Calculated properties

According to r²SCAN+rVV10, PbFCl-type CaHBr (001) with an orthorhombic BiInO3 (110) overlayer has a work of separation per unit area of 0.199 J/m2, a shortest interfacial contact distance of 3.26 Å and an interfacial dipole of -0.0963 eV.

According to r²SCAN+rVV10, Na3K5I8 (space group R-3m) has a ΔE_hull of 13 meV/atom, a crystal binding energy relative to isolated atoms of 2.82 eV/atom, a ρ_calc of 3.40 g/cm3 and an energy of formation including the spin-orbit interaction of -1.583 eV/atom.